DFT results

CdCO3 (R3m, no. 160) by r²SCAN -> volume of the unit cell (hexagonal axes) 164.7 Å³, number of formula units Z 3
Ba2NiIr3O12 (C2/m, no. 12) by r2SCAN+U -> conventional cell volume 477.0 Å³, number of atoms in the cell 36
PtSn2S5Se (P3m1, no. 156) by HSE06+D3(BJ) -> unit cell volume (Z = 1) 186.6 Å³
Sc3ZrN (P-3m1, no. 164) by r²SCAN -> unit cell volume 382.4 Å³, number of formula units Z 4, volume per atom 19.12 Å³
TiGeTe4 (Cmc21, no. 36) by r2SCAN+D4 -> unit cell volume (24 atoms) 687.4 Å³
HfNbCS (P-3m1) by MACE-MPA-0 (machine-learned potential) -> unit-cell volume (Z = 4) 229.1 Å³
La7Co2In3 (Cmmm) by r²SCAN -> cell volume V 717.1 Å³, number of formula units Z 2
Li8TiP4 (P42mc, no. 105) by r²SCAN -> cell volume V (26 atoms) 409.2 Å³
Li2MgCl4 (Imma, no. 74) by r2SCAN0 -> conventional cell volume 558.6 Å³, number of atoms in the cell 28, volume per atom 19.95 Å³
Hf4CN3 (P4/mmm, no. 123) by mBEEF -> volume of the conventional unit cell (8 atoms) 92.18 Å³
orthorhombic InVO4 by HSE06+D3 -> unit cell volume (Z = 4) 317.0 Å³
PbHfO3 (P21/m, no. 11) by TPSS -> conventional cell volume 151.1 Å³, number of formula units Z 2
MgCd2Sc6Al3 (C2/m, no. 12) by r2SCAN+SOC -> cell volume V (24 atoms) 496.3 Å³
FeScSe3 (Cmme, no. 67) by r2SCAN+rVV10 -> unit cell volume (Z = 4) 466.4 Å³
Ba3Mg2In7 (R-3m, no. 166) by GGA-PBEsol -> unit cell volume (hexagonal axes, Z = 3) 1023 Å³
Bi3AsSe3Te3 (R3m, no. 160) by r2SCAN+D3(BJ) -> cell volume (hexagonal axes, Z = 3) 902.9 Å³